Calculated properties

tetragonal CaTe₃ (space group P4/mmm), compare: mixture
functional: BEEF-vdW against the same mixture
ΔE vs. competing-phase mixture (BEEF-vdW): 67 meV atom⁻¹

rhombohedral NaB₂AsO₆ (space group R-3), compare: mixture
functional: BEEF-vdW against the same mixture
ΔE vs. competing-phase mixture (BEEF-vdW): 55 meV atom⁻¹